Calculated properties

| formula | space group | system | theory | bulk modulus [GPa] |
|---|---|---|---|---|
| TaPt6Si4 | P-6m2 | - | GGA-PBEsol | 223 |
| Ba4Ca2LaAgHf8O24 | Pm, no. 6 | - | r²SCAN | 163 |
| MgZnSi | P42/mmc, no. 131 | superlattice, 1/1 stacking | PET-OMat-S (machine-learned potential) | 56 |
| BaIrCuAl5 | Imm2 | - | r²SCAN | 73 |